{"formula": "Ca3InN3", "sg": "Cmcm", "case": "at 300 kelvin", "xc": "r²SCAN", "wavenumber below which vibrational modes carry 50% of the heat current [cm^-1]": 57, "wavenumber below which vibrational modes carry 90% of the heat current [cm^-1]": 218}
{"formula": "YbFeIn5", "sg": "P4/mmm", "xc": "SCAN+rVV10", "remark": "not the ground state; 4f moments left out", "DOS near E_F (about ±0.2 eV) [states/eV per atom]": 0.402, "near-E_F spin polarization [%]": -20.11, "largest on-site spin moment [μ_B]": 2.137}
{"formula": "InZrI6", "sg": "C2", "xc": "r2SCAN+rVV10", "electron effective mass parallel to the layers [mₑ]": 1.6, "n-type DOS effective mass [mₑ]": 5.5, "effective density of states for electrons at T = 300 K [cm⁻³]": 3.2e+20, "CB1–CB2 separation within the CBM spin channel [eV]": 0.59, "hole effective mass [mₑ]": 1.8, "in-plane m_h* [mₑ]": 1.2}
{"formula": "CeMgPd5P2", "sg": "P4/mmm", "xc": "r²SCAN", "density of states at the Fermi level [per eV per atom]": 0.24}
{"formula": "ZnInGaSe3Te", "sg": "P1", "case": "neutral Ga-on-Te antisite, 35-atom cell, from the pure elements", "xc": "r2SCAN+D4", "remark": "doubtful: it includes the strain energy of another functional's geometry", "energy of formation [eV]": 2.3}
{"formula": "SrAu2Al5", "sg": "Immm", "xc": "r²SCAN", "superconducting gap Δ [meV]": 0.018, "London penetration depth λ_L [nm]": 47, "coherence length ξ [nm]": 7000, "phonon-enhanced Sommerfeld coefficient [mJ/(K² mol of formula units)]": 6.8, "N_↑(E_F) + N_↓(E_F) [per eV per atom]": 0.27, "plasma energy ħω_p [eV]": 4.9}
{"formula": "WPt", "sg": "Pmma", "xc": "r²SCAN", "density of states at the Fermi level [per eV per atom]": 0.60}
{"formula": "AgAuS4", "sg": "P2/c", "case": "(010) surface, ending in Ag over 2 S, from the bulk band edges", "xc": "HSE06", "VBM depth below vacuum [eV]": 5.3}
{"formula": "monoclinic indium monoselenide", "xc": "r2SCAN+D3(BJ)", "calculated density [g/cm^3]": 5.993, "mean nearest-neighbour distance [Å]": 2.676, "a-axis length [Å]": 11.72, "lattice parameter b [Å]": 4.102, "lattice constant c [Å]": 4.762, "conventional-cell β [°]": 110.3, "measured": "InSe (phase not stated): density = 5.55 g/cm³"}
{"formula": "a-Hf0.51Ti0.49O2", "xc": "r2SCAN+rVV10", "remark": "a learned potential made the glass", "mass density (ρ) [g/cm^3]": 6.911, "Young's modulus (Y) [GPa]": 122.311, "mean coordination of the cations": 6.080, "average bond length [Å]": 2.031, "formation energy [eV atom⁻¹]": -3.513}
{"formula": "LiPdF4", "sg": "P21/c", "xc": "r²SCAN", "formation energy [eV atom⁻¹]": -2.1}
{"formula": "La3In5O12", "sg": "Ia-3d", "xc": "r2SCAN0, of the electrons alone, at long wavelengths", "birefringence δ": 0.000, "index of refraction (n)": 1.936}
{"formula": "HfZrNi8As4", "sg": "Cmmm", "case": "-2% biaxial strain parallel to (100)", "xc": "PBEsol", "cell volume per atom [Å^3/atom]": 13}
{"formula": "barium tritelluride", "sg": "C2/m", "xc": "r²SCAN", "formation energy [eV atom⁻¹]": -1.0}
{"formula": "HfGe2 (010) [Cmcm] on top of SiC (110) [F-43m]", "xc": "r2SCAN+rVV10", "remark": "this method failed a lab check: work of separation", "interface separation energy [J m-2]": 2.45}
{"formula": "Y6Ir5Au", "sg": "Immm", "xc": "r²SCAN", "elastic constant C44 [GPa]": 50.2, "elastic constant C55 [GPa]": 32.4, "elastic constant C66 [GPa]": 49.7}
{"formula": "Rb2TiMoN4", "sg": "I-4", "xc": "r2SCAN shifted to the HSE06 gap", "calculated absorption threshold measured from the band-gap energy [eV]": 0.13, "direct-transition absorption onset at α = 10 × 10⁴ cm⁻¹ [eV]": 2.73, "absorption coefficient at 589 nm from direct transitions [per μm]": 0.00, "theoretical maximum power conversion efficiency of a 0.5 μm thick solar cell from direct absorption [%]": 12.2}
{"formula": "Sc3SiC", "sg": "Pm-3m", "case": "Ge_Si, on 1 of 8 sublattice sites", "xc": "PBEsol", "DOS near E_F (about ±0.4 eV) [states/eV per atom]": 0.428}
{"formula": "TaHf3C4", "sg": "Pm-3m", "xc": "PBEsol", "DOS near E_F (about ±0.2 eV) [states/eV per atom]": 0.194, "Hill shear modulus [GPa]": 212.1, "aggregate Young's modulus Y (VRH) [GPa]": 505.8, "C11 [GPa]": 603.1, "C12 [GPa]": 109.7, "C44 [GPa]": 191.7}
{"formula": "MnTiN", "sg": "P4/nmm", "xc": "r²SCAN", "calculated density [g/cm^3]": 5.75, "ΔE vs. competing phases [meV per atom]": 35, "cohesive energy E_c [eV atom⁻¹]": 5.49, "DOS(E_F) [per eV per atom]": 0.43}
{"formula": "wurtzite-stannite Cu2MnGeS4 (010)", "case": "outermost layer 2 S, subsurface 2 Cu", "xc": "r²SCAN", "tensile surface stress τ averaged over in-plane directions [N/m]": 0.1}
{"formula": "Ca2ZnGe2", "sg": "C2/m", "xc": "r²SCAN", "ε_2^inter(3 eV)": 22, "ε_2^inter(5 eV)": 5.9}
{"formula": "Cs2Ce2US6", "sg": "C2/m", "xc": "r2SCAN+rVV10 shifted to the HSE06 gap", "calculated absorption threshold measured from the band-gap energy [eV]": 0.00, "direct-transition absorption onset at α = 10 × 10⁴ cm⁻¹ [eV]": 2.68, "absorption coefficient at 589 nm from direct transitions [per μm]": 0.00, "theoretical maximum power conversion efficiency of a 0.5 μm thick solar cell from direct absorption [%]": 6.7}
{"formula": "SrYbI2F2", "sg": "P4mm", "xc": "r2SCAN+rVV10", "m_e* in the ab plane [mₑ]": 0.37, "electron effective mass along c [mₑ]": 0.43}